Within optB86b-vdW, MgSeI$_{6}$ (P312, trigonal) is found to have a cell volume (Z = 1) of 297.4 Å³. Within GGA-PBE, SnCs$_{2}$I$_{6}$ double perovskite is found to have a cell volume (Z = 4) of 1749 Å³. LiIr$_{2}$Y$_{2}$ (Immm, orthorhombic) was studied in LDA, where its cell volume (10 atoms) equals 187.1 Å³. Ga$_{9}$Sr$_{19}$N$_{9}$ (C2/m, monoclinic) was studied in r²SCAN+rVV10, where its cell volume equals 3675 Å³ and its number of formula units Z equals 4. Within r²SCAN+rVV10, MnSr$_{2}$As$_{2}$ (Ibam, orthorhombic) is found to have a cell volume of 538.4 Å³ and a number of formula units Z of 4. MgCdZn5Te7 (R3m) was studied in r²SCAN, where its cell volume (hexagonal axes) equals 1268 Å³ and its number of atoms in the cell equals 42. Within HSE, Cu3PSeS3 (Pmn21) is found to have a cell volume of 293.3 Å³ and a number of atoms in the cell of 16. Within CHGNet 0.3.0 (machine-learned potential), InSb (Pmmn, orthorhombic) is found to have a cell volume of 117.8 Å³ and a number of formula units Z of 2. CdGeO$_{2}$Br$_{2}$ (Pmm2, orthorhombic) was studied in LDA, where its cell volume equals 108.5 Å³ and its number of atoms in the cell equals 6. CSi$_{5}$ (P3m1, trigonal) was studied in GGA-PBEsol, where its cell volume (6 atoms) equals 99.35 Å³. Within r²SCAN, HfCrRh14 (P4/mmm) is found to have a cell volume (16 atoms) of 224.8 Å³. PbF$_{4}$ (I4$_{1}$/amd, tetragonal) was studied in GGA-PBEsol, where its cell volume (Z = 4) equals 269.8 Å³ and its volume per atom equals 13.49 Å³. 8H-SiC (P6$_{3}$mc, hexagonal) was studied in r²SCAN+rVV10, where its cell volume (16 atoms) equals 164.8 Å³. BSiPN$_{4}$ (R3, rhombohedral) was studied in r²SCAN, where its cell volume (hexagonal axes, Z = 3) equals 246.1 Å³ and its volume per atom equals 11.72 Å³. Ca3SrNb2O9 (P-3m1) was studied in GGA-PBEsol, where its cell volume equals 222.8 Å³ and its number of formula units Z equals 1. AlBiS$_{2}$ (P3m1, trigonal) was studied in r²SCAN+rVV10, where its cell volume equals 85.04 Å³, its number of formula units Z equals 1 and its volume per atom equals 21.26 Å³. Within r²SCAN, CrSi2-type Al$_{2}$W is found to have a cell volume (Z = 3) of 136.7 Å³ and a volume per atom of 15.19 Å³. Within PET-MAD-S 1.6 (machine-learned potential), PbVCSn (Pmm2) is found to have a cell volume of 92.29 Å³ and a number of formula units Z of 1. Within GGA-PBEsol, CdBeHg2Te4 (I-42m) is found to have a cell volume (16 atoms) of 492.7 Å³ and a volume per atom of 30.79 Å³. Within GGA-PBE, SrZrPd4Si4 (P4mm) is found to have a cell volume (10 atoms) of 175.2 Å³. double perovskite WCa$_{3}$O$_{6}$ was studied in SevenNet-l3i5 (machine-learned potential), where its cell volume (20 atoms) equals 267.2 Å³. Within r²SCAN+rVV10, ScAs$_{3}$S$_{6}$ (P2$_{1}$/m, monoclinic) is found to have a cell volume of 453.8 Å³ and a number of formula units Z of 2. ZnNi$_{4}$Sb (C2/m, monoclinic) was studied in HSE, where its cell volume (12 atoms) equals 149.1 Å³. Ga$_{4}$SiC$_{4}$ (P6$_{3}$mc, hexagonal) was studied in HSE, where its cell volume equals 213.4 Å³ and its number of atoms in the cell equals 18. Within r²SCAN, TiMnGa5 (P4/mmm) is found to have a cell volume of 109.5 Å³, a number of formula units Z of 1 and a volume per atom of 15.65 Å³. Hg$_{2}$Rh$_{4}$Fe$_{2}$MgH (I4/mmm, tetragonal) was studied in r²SCAN, where its cell volume (Z = 2) equals 286.2 Å³ and its volume per atom equals 14.31 Å³. UBa$_{2}$O$_{3}$N (Immm, orthorhombic) was studied in r²SCAN, where its cell volume (14 atoms) equals 259.1 Å³ and its volume per atom equals 18.51 Å³. SrCaSSe (R3m) was studied in LDA, where its cell volume (hexagonal axes) equals 300.6 Å³ and its number of formula units Z equals 3. Within r²SCAN, Ni$_{3}$Ca$_{4}$O$_{10}$ (P2$_{1}$/c, monoclinic) is found to have a cell volume (Z = 2) of 376.4 Å³. Sr2Zr2OSe5 (Amm2) was studied in GGA-PBE, where its cell volume (20 atoms) equals 546.8 Å³. Ga$_{4}$InAs$_{5}$ (Imm2, orthorhombic) was studied in GGA-PBEsol, where its cell volume equals 473.7 Å³ and its number of formula units Z equals 2. Within r²SCAN, Pd (Im-3m) is found to have a cell volume (2 atoms) of 30.16 Å³.